Calculated properties

Compound, Space group, Functional, Remark, Total spin moment [μB/formula unit]
EuPtAl₂, "Cmcm, no. 63", HSE06, other calculations of this phase find no net moment, 7.22
Ti₂Ta₂AlC₃ MAX phase, -, r²SCAN, -, 0.00
CrB-type VB, "Cmcm, no. 63", r²SCAN, -, 0.00
Zr₂NbC₂N, "Immm, no. 71", PBEsol, -, 0.00
(CPSF₆)(C₂PF₆)(C₂SF₆)₁₄, "P1, no. 1", r²SCAN+rVV10, -, 0.00
La16Au24Al7Pb, Fmm2, r²SCAN, -, 0.00
NiPt, R-3m, LAK, -, 1.21
LiCrGe₂O₆, "C2/c, no. 15", PBE+U, -, 3.0
TaCrPt6, P-6m2, LDA, another spin order may be lower, 3.0
α-Fe2O3, R-3c, r²SCAN+U+rVV10, -, 0.00
LaBiO2Te, Pnma, r²SCAN, -, 0.00
Cs₂SbF₅, "I4mm, no. 107", HSE06, -, 0.00
LiIrTeO₆, "P3̄1c, no. 163", r²SCAN, -, 0.00
ZnAl₃SnAs₅, "C222, no. 21", r²SCAN, -, 0.00
Ba₂AuI₅, "C2/m, no. 12", HSE06, -, 0.00
Mg₂B₃C, "P6̄m2, no. 187", r²SCAN, -, 0.00
HoCoGe₃, "I4mm, no. 107", r²SCAN, 4f moments left out, 0.00
PtBr4, C2/c, r²SCAN+rVV10, -, 0.00
V₃OS, "Cmcm, no. 63", PBE, -, 0.00
Cu₃GaS₄, "P3m1, no. 156", r²SCAN, -, 0.00
Cs₂AgCrCl₆, "P3̄m1, no. 164", LDA, other calculations of this phase find no net moment, 3.0
HgI₂, "I4̄3m, no. 217", r²SCAN, -, 0.00
NiFe, "C2/m, no. 12", r²SCAN, -, 3.52
Nb₇Re, "I4/mmm, no. 139", r²SCAN, -, 0.00